Computed values

Cmcm YGe(001) on Pnma IrSi(010) was studied in r2SCAN+rVV10, where its ideal work of separation equals 2.68 J m⁻², its minimum interfacial distance equals 2.42 Å and its contact potential difference (CPD) equals -1.80 eV. Within DFT-PBEsol, MgCdZn2Te4 (I-4) is found to have a ⟨ε_∞⟩ of 7.990 and a long-wavelength index of refraction (isotropic average) of 2.827. Electron carriers in alpha-rhombohedral boron was studied in HSE06 with spin–orbit coupling, where its Seebeck coefficient at 600 K and a carrier concentration of 1e+18 cm⁻³ equals -733 μV K⁻¹, its Seebeck coefficient at 600 K and a carrier concentration of 1e+19 cm⁻³ equals -535 μV K⁻¹, its Seebeck coefficient at 600 K and a carrier concentration of 1e+20 cm⁻³ equals -338 μV K⁻¹ and its Seebeck coefficient at 600 K and a carrier concentration of 1e+21 cm⁻³ equals -152 μV K⁻¹. Ca2NbO3N (Cmc21) was studied in DFT (r2SCAN), where its V_zz at the Ca nucleus equals 3.57 ×10²¹ V/m², its asymmetry parameter η of the Ca EFG tensor equals 0.31, its unsigned quadrupole coupling constant (QCC) of Ca equals 3.52 MHz, its highest nuclear quadrupole resonance frequency of calcium equals 0.746 MHz, its V_zz at the Nb nucleus equals 7.54 ×10²¹ V/m² and its asymmetry parameter η of the Nb EFG tensor equals 0.04. SrCu3Al5 (Cmcm) was studied in DFT (r2SCAN), where its enthalpy of formation equals -0.28 eV atom⁻¹. Within DFT (r2SCAN), Li2HfTiPt2In2 (P-4m2) is found to have a calculated direct band gap of 1.32 eV and a calculated E_gap with SO coupling of 1.05 eV. Fe-B metallic glass (33 at.% B, balance Fe) was studied in DFT (r2SCAN) (remark: a learned potential made the glass), where its density equals 7.07 g/cc. AlVSbO6 (P42nm) (at 600 K) was studied in r2SCAN+U, where its median heat-carrier MFP equals 28 nm, its median speed of heat-carrying phonons equals 4.5 km/s and its τ_median of heat-conducting phonons equals 6.7 ps. Within r2SCAN+rVV10, CsHS3 (P21) is found to have a CBM effective mass of 1.20 m0. Within DFT (r2SCAN), CaLaIr2Ga (Imm2) is found to have a V_zz at the Ca nucleus of -3.35 ×10²¹ V/m², an asymmetry parameter η of the Ca EFG tensor of 0.53, an unsigned quadrupole coupling constant (QCC) of Ca of 3.30 MHz, a highest nuclear quadrupole resonance frequency of calcium of 0.688 MHz, a V_zz at the La nucleus of -12.8 ×10²¹ V/m² and an asymmetry parameter η of the La EFG tensor of 0.49. Within r2SCAN+rVV10, LiBr(100) [Fm-3m] deposited on SrBi2Ta2O9(100) [Cmc21] is found to have a minimum interfacial distance of 1.93 Å. Within r2SCAN with spin–orbit coupling, CuNiPtS4 (Imma) is found to have a spin-only magnetisation of 0.10 T. manganese substituted for gallium or indium at the interface between In0.5Ga0.5P and the GaAs(001) substrate (areal density 1.56 × 10¹⁴ cm⁻²) was studied in DFT (r2SCAN), where its interfacial segregation energy relative to bulk GaAs equals -0.20 eV, its interfacial segregation energy relative to bulk In0.5Ga0.5P equals -0.04 eV and its partitioning energy (bulk In0.5Ga0.5P minus bulk GaAs) equals -0.16 eV. Sr2SnO4 (Pbam) was studied in DFT (r2SCAN), where its electron effective mass for density of states calculations equals 0.38 m0, its conduction band effective density of states N_c at room temperature equals 6e+18 cm⁻³, its energy separation between the two lowest conduction bands equals 1.22 eV, its hole effective mass m_p* equals 4.8 m0, its density of states effective mass of holes equals 6.1 m0 and its effective density of states for holes at room temperature equals 3.8e+20 cm⁻³. Within r2SCAN+rVV10, C19H11Cl2MnN3 (P-1) is found to have a μ_0M_s of 0.15 T. Within DFT (r2SCAN), the (107) surface of Nb3Al2 (I4/mmm) is found to have a surface formation energy of 2.09 J m⁻².